Calculated properties

Q: What does PET-MAD-S 1.6 (machine-learned potential) give for cubic Pt2CuHg [Fm-3m, no. 225]?
A: The volume of the unit cell is 252.6 Å³, the number of atoms in the cell is 16 and the volume per atom is 15.79 Å³.

Task: estimate the rigid-ion Morse (force field) result for trigonal BaZnO2 [P3_121, no. 152].
Answer: volume of the unit cell (12 atoms) 204.9 Å³

Task: estimate the r2SCAN result for tetragonal MgFeCu2 [I-4m2, no. 119].
Answer: volume of the unit cell (8 atoms) 106.6 Å³

Q: What does PET-OMat-S (machine-learned potential) give for monoclinic Pt3NiSi4 [Pm, no. 6]?
A: The volume of the unit cell is 116.3 Å³ and the number of atoms in the cell is 8.

Q: What does r2SCAN give for monoclinic V5Pt [C2/m, no. 12]?
A: The volume of the unit cell (12 atoms) is 161.3 Å³.

Q: What does PBE give for PtCu5 [Pmmm]?
A: The volume of the unit cell (Z = 1) is 76.19 Å³.

Q: What does LDA give for tetragonal In4PAsSb2 [I-4, no. 82]?
A: The volume of the unit cell is 476.0 Å³ and the number of atoms in the cell is 16.

Task: estimate the r2SCAN+U result for monoclinic NiHf2O6 [P2/c, no. 13].
Answer: volume of the unit cell (Z = 4) 373.3 Å³

Q: What does PBEsol give for monoclinic Ca4SnGeTe6 [C2/m, no. 12]?
A: The volume of the unit cell is 731.6 Å³ and the number of atoms in the cell is 24.

Q: What does r2SCAN+rVV10 give for monoclinic InThMo2N5 [P2_1/m, no. 11]?
A: The volume of the unit cell is 544.3 Å³ and the number of atoms in the cell is 36.

Task: estimate the SevenNet-0 (machine-learned potential) result for orthorhombic WCuAl [Fmmm, no. 69] (remark: doubtful: it relaxed to a cell whose proportions differ from the given one's by over 8%).
Answer: volume of the unit cell (24 atoms) 353.4 Å³ and volume per atom 14.73 Å³

Task: estimate the r2SCAN+rVV10 result for monoclinic SrGa2BiAs [C2/m, no. 12].
Answer: volume of the unit cell 547.6 Å³, number of atoms in the cell 20 and volume per atom 27.38 Å³

Q: What does SevenNet-0 (machine-learned potential) give for rhombohedral Zn5Se4Te [R3m, no. 160]?
A: The volume of the unit cell (hexagonal axes) is 742.5 Å³, the number of formula units Z is 3 and the volume per atom is 24.75 Å³.

Q: What does r2SCAN+D4 give for monoclinic Y2CCl3 [C2/m, no. 12]?
A: The volume of the unit cell (24 atoms) is 579.6 Å³ and the volume per atom is 24.15 Å³.

Task: estimate the PBEsol result for triclinic Ca6Al3GaAs8 [P1, no. 1].
Answer: volume of the unit cell 425.2 Å³ and number of atoms in the cell 18

Task: estimate the r2SCAN result for tetragonal NbSn2 [I4/mcm, no. 140].
Answer: volume of the unit cell (Z = 4) 269.5 Å³

Q: What does rev-vdW-DF2 give for chalcopyrite AgAlS2 [I-42d, no. 122]?
A: The volume of the unit cell is 339.8 Å³, the number of formula units Z is 4 and the volume per atom is 21.24 Å³.

Task: estimate the r2SCAN result for La2HfN2S2 [P-6m2].
Answer: volume of the unit cell 141.5 Å³ and number of atoms in the cell 7

Q: What does r2SCAN give for trigonal TaBi7H2 [P-3, no. 147]?
A: The volume of the unit cell (Z = 4) is 1129 Å³.

Q: What does PBEsol give for AuSi4P2 [C2/m]?
A: The volume of the unit cell (Z = 2) is 243.2 Å³.

Q: What does r2SCAN give for Li3RhO3 [R-3]?
A: The volume of the unit cell (hexagonal axes) is 374.6 Å³, the number of atoms in the cell is 42 and the volume per atom is 8.920 Å³.

Task: estimate the PET-OMat-S (machine-learned potential) result for Au3Cu4Si [P4/mmm].
Answer: volume of the unit cell 115.2 Å³ and number of formula units Z 1

Q: What does r2SCAN+U+rVV10 give for monoclinic KCoScCl6 [C2, no. 5]?
A: The volume of the unit cell is 478.8 Å³, the number of atoms in the cell is 18 and the volume per atom is 26.60 Å³.

Q: What does LDA give for orthorhombic TiVW2N2 [Imm2, no. 44]?
A: The volume of the unit cell (12 atoms) is 133.7 Å³.